Within r2SCAN+U, Fe3ZnCs2F12 (C2/m, monoclinic) is found to have an E_above_hull of 2 meV/atom and a density ρ of 4.21 g cm⁻³.

InSeO3F (P-1, triclinic) (T/K = 300) was studied in r2SCAN, where its intragranular κ_lat along the a axis (grain size 100 nm) equals 2.3 W/mK, its lattice contribution to the thermal conductivity along b within one grain of size 100 nm equals 2.3 W/mK and its lattice thermal conductivity along the c axis within a single 100 nm grain equals 2.3 W/mK.